First-principles data

Calculations on Mg3AsP (space group P-3m1) with r²SCAN yield a unit-cell volume (Z = 2) of 203.0 Å³ and a volume per atom of 20.30 Å³.
Calculations on NbAsP (space group Cm) with PET-MAD-S 1.6 (machine-learned potential) yield a conventional cell volume (24 atoms) of 413.5 Å³.
Calculations on InGa2Al2Sb5 (space group Imm2) with PBE+D3(BJ) yield a volume of the conventional unit cell of 610.6 Å³, a number of formula units Z of 2 and a volume per atom of 30.53 Å³.
Calculations on CdF2 (space group Pnma) with PET-MAD-S 1.6 (machine-learned potential) yield a unit-cell volume of 143.8 Å³, a number of formula units Z of 4 and a volume per atom of 11.98 Å³.
Calculations on Hf2Ir5InB2 (space group P4/mbm) with r²SCAN yield a volume of the unit cell (20 atoms) of 284.8 Å³.
Calculations on Ti8Re (space group I4/mmm) with r²SCAN yield a cell volume of 302.2 Å³ and a number of atoms in the cell of 18.
With r²SCAN, we obtain for Co21Sn2B6 (space group Fm-3m) a volume of the conventional unit cell (Z = 4) of 1162 Å³ and a volume per atom of 10.02 Å³.
With HSE, we obtain for MgB (space group R-3m) a unit-cell volume (hexagonal axes) of 151.5 Å³ and a number of atoms in the cell of 12.
With r²SCAN, we obtain for ScGa3N4 (space group Pmn21) a unit cell volume of 193.4 Å³ and a number of formula units Z of 2.
With PET-OMAD-S (machine-learned potential), we obtain for Ta2WN3 (space group Cm) a volume of the conventional unit cell of 125.5 Å³, a number of atoms in the cell of 12 and a volume per atom of 10.46 Å³.
With r²SCAN, we obtain for MnZrO3 (space group R-3) a cell volume (hexagonal axes) of 367.3 Å³ and a number of formula units Z of 6.
With MACE-MPA-0 (machine-learned potential), we obtain for PbCO3 (space group R3m) a volume of the unit cell (hexagonal axes, Z = 3) of 210.8 Å³.